Calculated properties

## LaYNb2O8 (space group C2, no. 5)
rSCAN results
remark: doubtful: it includes the strain energy of another functional's geometry
E_form: -3.39 eV atom⁻¹

## Sr2ScNbO6 (space group I4/m, no. 87)
r²SCAN results
E_form: -3.42 eV atom⁻¹

## CrCl3 (space group C2/m, no. 12)
r2SCAN+U+rVV10 results
E_form: -1.43 eV atom⁻¹
observed: formation enthalpy = -570.3 kJ/mol (monoclinic, 298 K)

## Cs4Ag5O10 (space group P2/m, no. 10)
r²SCAN results
E_form: -0.61 eV atom⁻¹

## LiCa4Sb2N (space group I-4m2, no. 119)
r²SCAN results
E_form: -1.17 eV atom⁻¹

## Rb2DyCuSe3 (space group R-3m, no. 166)
r²SCAN results
E_form: -1.50 eV atom⁻¹

## CuNiO2 (space group I4_1/amd, no. 141)
r2SCAN+U results
E_form: -0.92 eV atom⁻¹

## Li2ZrTeO6 (space group R3, no. 146)
HSE results
E_form: -2.17 eV atom⁻¹